crystal, space group, case, theory, remark, result
CdLiSbF₆, "P312, No. 149", -, DFT-r2SCAN, -, ΔE_hull 103 meV/atom; atomisation energy per atom 3.71 eV atom⁻¹; calculated density 4.78 g/cc; formation energy with SOC -2.535 eV atom⁻¹
V₂Se₉, "C2/c, No. 15", "(0 1 0)-oriented surface, top layer 3 Se, then 2 Se", r2SCAN+rVV10, -, γ_surf 0.16 J m⁻²
sinnerite (Cu₆As₄S₉), -, "missing arsenic atom (VAs), on the 1a site, fractional coordinates 0.26, 0.75, 1.0", r2SCAN with HSE06 band edges, further charges may be stable, E(1+/1-) - E_VBM 0.16 eV; E_CBM - E(1+/1-) 0.95 eV; E(1-/2-) - E_VBM 0.47 eV; E_CBM - E(1-/2-) 0.64 eV
LuAg(SO4)2, P21/m, -, DFT-r2SCAN, -, mh* (∥ b) 1.3 m₀; mh* (∥ a) 4.8 m₀
C₁₆H₁₃ClO₂, "P2₁, No. 4", -, r2SCAN+rVV10, -, cell volume per atom 9.6 Å³ per atom
HgK₂SiTe₄, "I-42m, No. 121", +1.5% axial strain along [001] at fixed cross-section, DFT-HSE06, doubtful, mh* (harmonic average over directions) 0.783 m₀
As₂SeS₂, "P2₁/c, No. 14", -, r2SCAN+D4, -, energy per unit area required to peel a layer from the bulk 17.0 meV Å⁻²
Fm-3m YH2(111) on F-43m SiGe(110), -, -, r2SCAN+rVV10, -, shortest distance across the interface 2.73 Å; dipole potential step across the interface -2.21 eV
PtK₂Te₂, "Immm, No. 71", "(0 1 0)-oriented surface, top layer Te, then K₂Pt, from the bulk band edges", r2SCAN+rVV10, -, conduction band minimum below the vacuum level 3.91 eV
Hf4AgIn5, P4/mmm, -, DFT-r2SCAN, -, imaginary dielectric function ε2 (interband only) at 0.5 eV 34; imaginary dielectric function ε2 (interband only) at 0.75 eV 27; imaginary dielectric function ε2 (interband only) at 1 eV 19; imaginary dielectric function ε2 (interband only) at 1.25 eV 18; imaginary dielectric function ε2 (interband only) at 1.5 eV 22; imaginary dielectric function ε2 (interband only) at 2 eV 22
V₂HfO₆, "C2/m, No. 12", -, r2SCAN+U, -, "rms displacement u_rms of Hf along [100] at T = 298 K 0.076 Å; r.m.s. amplitude of vibration of hafnium parallel to the b axis at 298 K 0.064 Å; root mean square atomic displacement (Hf, ∥ c, 298 K) 0.083 Å; rms displacement u_rms of V along [100] at T = 298 K 0.076 Å; r.m.s. amplitude of vibration of vanadium parallel to the b axis at 298 K 0.061 Å; root mean square atomic displacement (V, ∥ c, 298 K) 0.063 Å"
CrV₃Nb₂, "R-3m, No. 166", -, DFT-r2SCAN, -, interband ε2 averaged over 800–2500 nm 46
LaBrI₂, "Cmcm, No. 63", "free-standing 2D crystal, 1-layer-thick film", HSE12s, -, surface ionization energy 6.96 eV
ScY₅P₆, "C2/m, No. 12", -, DFT-r2SCAN, -, ωp 1.85 eV; rms band velocity at the Fermi level 6.07 ×10⁵ m/s; bulk resistivity × electron mean free path 89.3 ×10⁻¹⁶ Ω m²; plasma frequency along the direction where it is lowest 1.84 eV; plasma frequency along the direction where it is highest 1.86 eV; ρ × λ (best axis) 88.2 ×10⁻¹⁶ Ω m²
SrMnIrP2, I-4m2, -, DFT-r2SCAN, -, elastic stiffness C11 144 GPa; elastic stiffness C12 24.5 GPa; elastic stiffness C13 62.5 GPa; elastic stiffness C33 96.5 GPa; elastic stiffness C44 29.4 GPa; elastic stiffness C66 42.0 GPa
AlNaS₂, "R3m, No. 160", -, HSE06+BSE, -, electron–hole binding energy of the lowest direct excitonic state 0.439 eV; refractive index at 589 nm including excitonic effects 2.456
monoclinic Al₂Ge₂O₇ (11-1) covered by hexagonal SrPd₅ (0001), -, -, r2SCAN+rVV10 with HSE06 band edges, this method failed a lab check: a barrier's change between two metals on one substrate, barrier height ΦBn 1.49 eV; barrier height ΦBp 4.17 eV
CdO, "P3m1, No. 156", -, DFT-r2SCAN, -, phonon free energy at 50 K 46 meV/atom; phonon free energy at 100 K 42 meV/atom; phonon free energy at 200 K 25 meV/atom; phonon free energy at 298 K -1 meV/atom; phonon free energy at 600 K -121 meV/atom; phonon free energy at 1000 K -337 meV/atom
a-Ge₁₂Se₈₈, -, -, r2SCAN+rVV10, a learned potential made the glass; its conductivities tend to be high, glass-limit thermal conductivity at 300 K from Cahill's formula 0.22 W/m-K; Cahill–Pohl κ_min in the high-temperature limit 0.23 W/m-K; longitudinal acoustic velocity 1.97 km/s; transverse speed of sound 1.02 km/s
C₁₄H₁₀N₄O₃, "P-1, No. 2", -, r2SCAN+rVV10 shifted to the HSE06 gap, -, "n (λ = 589 nm, E at 50° to b) 1.54; refractive index at 42° from [001] at a wavelength of 589 nm 2.39; index of refraction at 589 nm along a principal axis tilted 45° from a 3.13"
Sr₂Ba₂As₂O, "I4/mmm, No. 139", mobile electrons, r2SCAN+SOC, "The undoped crystal's own electrons and holes change the coefficient by 10 μV/K or more up to 10¹⁸ per cm³ at 900 K, and the second set's often at heavier doping and lower temperature too. Those values hang on the gap, and on giving electrons and holes the same relaxation time. r2SCAN usually makes a gap too narrow. HSE06 gives these bands a gap of 1.07 eV", (PF/τ)_max (300 K) 2.7 ×10¹⁰ W/(m K² s); (PF/τ)_max (600 K) 7.2 ×10¹⁰ W/(m K² s); (PF/τ)_max (900 K) 12 ×10¹⁰ W/(m K² s)
Fe₅O₈, "C2/m, No. 12", -, r2SCAN+U, -, maximum local magnetic moment 3.89 Bohr magnetons; spontaneous magnetization 0.33 T; energy gain of the FM state over the most stable alternative spin configuration -262 meV per magnetic atom
IrCoTiGe, "I-4m2, No. 119", -, DFT-r2SCAN, -, 4s orbital population per Ge atom (occupied states) 1.4; mean energy of the filled germanium 4s states measured from the Fermi level -10.49 eV; 4p orbital population per Ge atom (occupied states) 3.1; mean energy of the filled germanium 4p states measured from the Fermi level -4.97 eV
LaZn2Ga, P63/mmc, -, DFT-r2SCAN, -, hyperbolic bandwidth 0.00 eV; interband ε2 averaged over 800–2500 nm 40